Calculated properties

* kotoite-type B2Co3O6: r²SCAN (remark: the magnetic order is undecided) maximum on-site magnetic moment 2.57 μ_B, volume magnetization μ_0M 0.34 T, energetic preference for ferromagnetism over the lowest-lying alternative ordering -13 meV per magnetic atom